{"formula": "Na2PdC2", "sg": "P-3m1", "xc": "PBE", "remark": "doubtful: the cell isn't fully relaxed", "volume of the conventional unit cell (Z = 1) [Å³]": 93.51, "volume per atom [Å³]": 18.70}
{"formula": "Li3MnPS", "sg": "I212121", "xc": "r2SCAN", "volume of the conventional unit cell [Å³]": 389.5, "number of atoms in the cell": 24}
{"formula": "CuLaCaSe3", "sg": "Pnma, orthorhombic", "xc": "r2SCAN+rVV10", "volume of the conventional unit cell (24 atoms) [Å³]": 568.3, "volume per atom [Å³]": 23.68}
{"formula": "ThCeO4", "sg": "P6_3mc, hexagonal", "xc": "r2SCAN+rVV10", "volume of the conventional unit cell [Å³]": 501.1, "number of atoms in the cell": 36, "volume per atom [Å³]": 13.92}